First-principles data

With r2SCAN+rVV10, we obtain for the (010) surface of Sr2YGaTe5 (Cmc21) (ending in YTe over Te) an outer atoms move out from slab middle (Y) of -0.29 Å and an outer atoms move out from slab middle (Te) of 0.11 Å.
Calculations on the (010) surface of BaPdIn2 (Cmcm) (ending in Ba over 2 In) with r²SCAN yield an outer atoms move out from slab middle (Ba) of -0.33 Å.